Task: estimate the DFT (r2SCAN) result for TaNb4Ir5 (space group #123).
Answer: states at the Fermi level per eV per atom of its element (Ta 5d) 0.90, states at the Fermi level per eV per atom of its element (Nb 4d) 0.91 and states at the Fermi level per eV per atom of its element (Ir 5d) 0.39

Q: What does DFT (r2SCAN) give for CaNiNb2N4 (space group #63)?
A: The states at the Fermi level per eV per atom of its element (Ca 3d) is 0.073, the states at the Fermi level per eV per atom of its element (Ni 3d) is 0.98, the states at the Fermi level per eV per atom of its element (Nb 4d) is 0.26 and the states at the Fermi level per eV per atom of its element (N 2p) is 0.21.

Task: estimate the DFT (r2SCAN) result for YRh6Ge4 (space group P-6m2).
Answer: states at the Fermi level per eV per atom of its element (Y 4d) 0.33, states at the Fermi level per eV per atom of its element (Rh 4d) 0.43, states at the Fermi level per eV per atom of its element (Ge 4s) 0.047 and states at the Fermi level per eV per atom of its element (Ge 4p) 0.14

Q: What does DFT (r2SCAN) give for BaSr4 (space group #166)?
A: The states at the Fermi level per eV per atom of its element (Ba 5d) is 1.14 and the states at the Fermi level per eV per atom of its element (Sr 4d) is 0.84.

Task: estimate the DFT (r2SCAN) result for CuAu4Sn (space group #47).
Answer: states at the Fermi level per eV per atom of its element (Cu 3d) 0.12, states at the Fermi level per eV per atom of its element (Au 5d) 0.077, states at the Fermi level per eV per atom of its element (Sn 5s) 0.092 and states at the Fermi level per eV per atom of its element (Sn 5p) 0.34

Task: estimate the r²SCAN+rVV10 result for La2BiTe (space group #166).
Answer: states at the Fermi level per eV per atom of its element (La 5d) 0.66, states at the Fermi level per eV per atom of its element (La 4f) 0.14, states at the Fermi level per eV per atom of its element (Bi 6s) 0.002, states at the Fermi level per eV per atom of its element (Bi 6p) 0.090, states at the Fermi level per eV per atom of its element (Te 5s) 0.004 and states at the Fermi level per eV per atom of its element (Te 5p) 0.057

Task: estimate the DFT (r2SCAN) result for Hf4RhN2 (space group #63).
Answer: states at the Fermi level per eV per atom of its element (Hf 5d) 0.45, states at the Fermi level per eV per atom of its element (Rh 4d) 0.49 and states at the Fermi level per eV per atom of its element (N 2p) 0.069

Q: What does DFT (r2SCAN) give for Nb2RhAu (space group #123)?
A: The states at the Fermi level per eV per atom of its element (Nb 4d) is 1.09, the states at the Fermi level per eV per atom of its element (Rh 4d) is 0.45 and the states at the Fermi level per eV per atom of its element (Au 5d) is 0.14.

Q: What does DFT (r2SCAN) give for DyRh2Ge2 (space group #139)?
A: The states at the Fermi level per eV per atom of its element (Dy 5d) is 0.71, the states at the Fermi level per eV per atom of its element (Rh 4d) is 0.50, the states at the Fermi level per eV per atom of its element (Ge 4s) is 0.024 and the states at the Fermi level per eV per atom of its element (Ge 4p) is 0.26.

Task: estimate the DFT (r2SCAN) result for TiTa3Co2 (space group #42).
Answer: states at the Fermi level per eV per atom of its element (Ti 3d) 0.95, states at the Fermi level per eV per atom of its element (Ta 5d) 0.73 and states at the Fermi level per eV per atom of its element (Co 3d) 0.58

Q: What does DFT (r2SCAN) give for CaTiVIr2 (space group I-4m2)?
A: The states at the Fermi level per eV per atom of its element (Ca 3d) is 0.34, the states at the Fermi level per eV per atom of its element (Ti 3d) is 0.79, the states at the Fermi level per eV per atom of its element (V 3d) is 1.41 and the states at the Fermi level per eV per atom of its element (Ir 5d) is 0.22.

Q: What does r²SCAN+rVV10 give for Tl3AgU2S6 (space group #12)?
A: The states at the Fermi level per eV per atom of its element (Tl 6s) is 0.001, the states at the Fermi level per eV per atom of its element (Tl 6p) is 0.010, the states at the Fermi level per eV per atom of its element (Ag 4d) is 0.003, the states at the Fermi level per eV per atom of its element (U 6d) is 0.063, the states at the Fermi level per eV per atom of its element (U 5f) is 0.71 and the states at the Fermi level per eV per atom of its element (S 3p) is 0.029.

Task: estimate the DFT (r2SCAN) result for NbNiPt14 (space group P4/mmm).
Answer: states at the Fermi level per eV per atom of its element (Nb 4d) 0.43, states at the Fermi level per eV per atom of its element (Ni 3d) 1.10 and states at the Fermi level per eV per atom of its element (Pt 5d) 1.09

Q: What does DFT (r2SCAN) give for Y2Pt3ZnAl4 (space group #115)?
A: The states at the Fermi level per eV per atom of its element (Y 4d) is 1.01, the states at the Fermi level per eV per atom of its element (Pt 5d) is 0.29, the states at the Fermi level per eV per atom of its element (Zn 3d) is 0.016 and the states at the Fermi level per eV per atom of its element (Al 3p) is 0.57.

Q: What does DFT (r2SCAN) give for Li8InO6 (space group R-3)?
A: The states at the Fermi level per eV per atom of its element (In 5s) is 0.001, the states at the Fermi level per eV per atom of its element (In 5p) is 0.005 and the states at the Fermi level per eV per atom of its element (O 2p) is 1.11.

Task: estimate the DFT (r2SCAN) result for Cu2PO4 (space group #2).
Answer: states at the Fermi level per eV per atom of its element (Cu 3d) 0.47, states at the Fermi level per eV per atom of its element (P 3p) 0.010 and states at the Fermi level per eV per atom of its element (O 2p) 0.051

Q: What does r²SCAN+rVV10 give for gray As (space group #166)?
A: The states at the Fermi level per eV per atom of its element (As 4s) is 0.020 and the states at the Fermi level per eV per atom of its element (As 4p) is 0.067.

Task: estimate the DFT (r2SCAN) result for Pd4Au5In (space group P-1).
Answer: states at the Fermi level per eV per atom of its element (Pd 4d) 0.23, states at the Fermi level per eV per atom of its element (Au 5d) 0.092, states at the Fermi level per eV per atom of its element (In 5s) 0.11 and states at the Fermi level per eV per atom of its element (In 5p) 0.30

Task: estimate the DFT (r2SCAN) result for BaTi2P2O (space group #123).
Answer: states at the Fermi level per eV per atom of its element (Ba 5d) 0.090, states at the Fermi level per eV per atom of its element (Ti 3d) 0.42, states at the Fermi level per eV per atom of its element (P 3p) 0.15 and states at the Fermi level per eV per atom of its element (O 2p) 0.018

Q: What does DFT (r2SCAN) give for La5Zn2Sn5 (space group #12)?
A: The states at the Fermi level per eV per atom of its element (La 5d) is 0.82, the states at the Fermi level per eV per atom of its element (La 4f) is 0.065, the states at the Fermi level per eV per atom of its element (Zn 3d) is 0.008, the states at the Fermi level per eV per atom of its element (Sn 5s) is 0.008 and the states at the Fermi level per eV per atom of its element (Sn 5p) is 0.21.

Task: estimate the r²SCAN+U result for CuRuO3 (space group #204).
Answer: states at the Fermi level per eV per atom of its element (Cu 3d) 0.038, states at the Fermi level per eV per atom of its element (Ru 4d) 0.83 and states at the Fermi level per eV per atom of its element (O 2p) 0.12

Task: estimate the DFT (r2SCAN) result for Yb2OS2 (space group P21/c).
Answer: states at the Fermi level per eV per atom of its element (Yb 5d) 0.016, states at the Fermi level per eV per atom of its element (Yb 4f) 0.79, states at the Fermi level per eV per atom of its element (O 2p) 0.039 and states at the Fermi level per eV per atom of its element (S 3p) 0.085

Task: estimate the r²SCAN+U result for CrAm2O4 (space group #139).
Answer: states at the Fermi level per eV per atom of its element (Cr 3d) 0.005, states at the Fermi level per eV per atom of its element (Am 6d) 0.005, states at the Fermi level per eV per atom of its element (Am 5f) 0.43 and states at the Fermi level per eV per atom of its element (O 2p) 0.021

Task: estimate the DFT (r2SCAN) result for C14 TmOs2.
Answer: states at the Fermi level per eV per atom of its element (Tm 5d) 0.41 and states at the Fermi level per eV per atom of its element (Os 5d) 1.17